Simulation summary

formula & symmetry & functional & result \\
\hline
1T-nickel ditelluride & - & PET-OMat-S (machine-learned potential) & volume of the conventional unit cell 68.37 Å³; number of formula units Z 1 \\
tetragonal ordered Sn0.2Si0.8C & No. 119 & PET-OMAD-S (machine-learned potential) & unit cell volume 226.6 Å³; number of atoms in the cell 20 \\
Be2ZnCdSe4 & I-4 & DFT-HSE06 & unit cell volume 336.1 Å³; number of atoms in the cell 16 \\
tetragonal Bi2 La2 Mg2 O1 & No. 139 & DFT-HSE06 & cell volume (Z = 2) 339.7 Å³; volume per atom 24.26 Å³ \\
rhombohedral Ge1 Hf1 Mg2 O6 & No. 146 & DFT-PBEsol & unit cell volume (hexagonal axes, Z = 3) 316.8 Å³ \\
tetragonal Ag1 N1 Pd1 Sr2 & No. 123 & mBEEF & volume of the conventional unit cell (5 atoms) 114.7 Å³; volume per atom 22.94 Å³ \\
monoclinic Ba1 Ca1 La1 Nb1 O6 & No. 8 & SevenNet-0+D3(BJ) (machine-learned potential) & unit cell volume 306.7 Å³; number of formula units Z 2 \\
tetragonal Ag1 Cu1 & No. 123 & EAM (force field) & unit cell volume 29.82 Å³; number of atoms in the cell 2 \\
orthorhombic Ag1 Au1 Na6 O4 & No. 65 & DFT-r2SCAN & unit cell volume (48 atoms) 855.0 Å³ \\
monoclinic Ca1 F6 Np1 & No. 11 & DFT-r2SCAN & unit-cell volume (16 atoms) 202.6 Å³ \\
In18WN20 & Pmn21 & DFT-r2SCAN & unit cell volume (Z = 2) 1231 Å³; volume per atom 15.78 Å³ \\
rhombohedral Bi1 Cu1 Ge1 Se1 & No. 160 & MACE-MPA-0 (machine-learned potential) & unit-cell volume (hexagonal axes, Z = 3) 320.1 Å³; volume per atom 26.67 Å³ \\
orthorhombic Nb4 Ta5 & No. 69 & DFT-PBEsol & unit cell volume (36 atoms) 633.9 Å³ \\
Ba2MgGa2As4 & C2/m & DFT-PBEsol & conventional cell volume 451.1 Å³; number of formula units Z 2; volume per atom 25.06 Å³ \\
InBP2 & P3m1 & revPBE & conventional cell volume (4 atoms) 74.74 Å³ \\
MoRuIrO6 & P3m1 & DFT-r2SCAN & volume of the conventional unit cell 87.70 Å³; number of atoms in the cell 9 \\